r²SCAN gives rhombohedral Y3ZrS6 (space group #148) a magnetization M of 0.10 Bohr magnetons per atom.

r²SCAN predicts that ZrCo2Ag (space group P3) (remark: the magnetic order is undecided) has a magnetization M of 0.55 Bohr magnetons per atom.

r²SCAN predicts that tetragonal FeCu8 (space group #139) has a magnetization M of 0.00 Bohr magnetons per atom.

r²SCAN gives cubic HfFeCo4 (space group #216) a magnetization M of 1.46 Bohr magnetons per atom.